Calculated properties

formula	space group	functional	result
Ag7Ca3Ge4	C2/m	r2SCAN	Ag 4d PDOS per atom integrated over occupied states 9.8; Ag 4d-band center vs. E_F (occupied states) -5.03 eV; Ge 4s PDOS per atom integrated over occupied states 1.7; Ge 4s-band center vs. E_F (occupied states) -8.47 eV; Ge 4p PDOS per atom integrated over occupied states 3.7; Ge 4p-band center vs. E_F (occupied states) -2.45 eV
fassinaite (CO6Pb2S2)	-	r2SCAN	Pb 6s PDOS per atom integrated over occupied states 1.9; occupied Pb 6s band center relative to the valence band maximum -5.99 eV; Pb 6p PDOS per atom integrated over occupied states 0.9; occupied Pb 6p band center relative to the valence band maximum -4.51 eV; C 2p PDOS per atom integrated over occupied states 1.4; occupied C 2p band center relative to the valence band maximum -6.77 eV